According to hybrid DFT (HSE06), V$_{6}$Cr$_{2}$Mo$_{3}$In in Immm has a unit cell volume of 331.6 Å³ and a number of atoms in the cell of 24. According to DFT (r2SCAN), ZnBeGe$_{2}$N$_{4}$ in I$\bar{4}$ has a volume of the unit cell (16 atoms) of 165.0 Å³. At the SevenNet-l3i5+D3(BJ) (machine-learned potential) level, GdYSc$_{2}$O$_{6}$ in Pmn2$_{1}$ shows a unit cell volume of 248.3 Å³ and a number of formula units Z of 2. According to MACE-MPA-0 (machine-learned potential), WVSi$_{4}$ in I4$_{1}$/amd has a conventional cell volume of 315.9 Å³, a number of atoms in the cell of 24 and a volume per atom of 13.16 Å³.